formula  symmetry  functional  remark  result
BaSrSb<sub>2</sub>O<sub>4</sub>Cl<sub>2</sub>  Amm2  PBEsol  -  conventional cell volume 388.0 Å³; number of formula units Z 2
B5N2As2Sb  R3m  r²SCAN  -  conventional cell volume (hexagonal axes) 346.9 Å³; number of formula units Z 3
CaCuIn<sub>5</sub> intermetallic  P4/mmm  r²SCAN  -  cell volume (Z = 1) 165.3 Å³
yttrium indium selenide (Y<sub>7</sub>In<sub>2</sub>Se<sub>3</sub>)  C2/m  r²SCAN  doubtful  unit cell volume (24 atoms) 654.1 Å³; volume per atom 27.25 Å³
HfZr3WC5  R3m  PBEsol  -  unit cell volume (hexagonal axes, 30 atoms) 361.3 Å³
Na3Ca2ZrO6  C2/m  r²SCAN  -  conventional cell volume 317.8 Å³; number of atoms in the cell 24; volume per atom 13.24 Å³
ScNi<sub>2</sub>Al<sub>5</sub> intermetallic  I4/mmm  r²SCAN  -  unit cell volume (16 atoms) 232.0 Å³
1T-TiSe2  P-3m1  RPBE  it relaxed far from the starting structure  volume of the conventional unit cell 92.04 Å³; number of formula units Z 1
LaYB<sub>6</sub>C<sub>6</sub>  R3m  PBEsol  -  cell volume V (hexagonal axes) 406.0 Å³; number of atoms in the cell 42
MgHg3S4  P-43m  PBEsol  -  volume of the conventional unit cell 197.7 Å³; number of formula units Z 1
barium calcium titanium oxide (Ba<sub>2</sub>CaTi<sub>3</sub>O<sub>9</sub>)  Cmm2  r²SCAN  -  unit cell volume 377.7 Å³; number of formula units Z 2
PTe  I4/mmm  HSE06  -  cell volume V 199.1 Å³; number of formula units Z 4; volume per atom 24.88 Å³
barium scandium zirconium oxide (Ba<sub>3</sub>Sc<sub>2</sub>ZrO<sub>9</sub>)  P-3m1  r²SCAN  -  unit cell volume (Z = 1) 220.8 Å³
Tl2LiSbI6  Fm-3m  PET-OMat-S (machine-learned potential)  -  cell volume 1669 Å³; number of formula units Z 4; volume per atom 41.73 Å³
alpha-V2O5  Pmmn  r²SCAN+rVV10  -  unit cell volume 172.6 Å³; number of atoms in the cell 14
wurtzite AlN  -  r²SCAN  -  unit cell volume (4 atoms) 41.61 Å³; volume per atom 10.40 Å³